Pd₈Ni₃Pt [P1, no. 1] by r²SCAN => density of states N(E) averaged over approximately EF ± 0.4 eV 0.956 states/eV per atom, spin polarization ratio near the Fermi energy -43.93 %, maximum site-projected spin moment 1.205 Bohr magnetons
HfNbSn [I4mm, no. 107] by r²SCAN => L* (CIELAB colour) 77, CIE a* 2, b* coordinate in CIELAB colour space 0.00, C*ab 2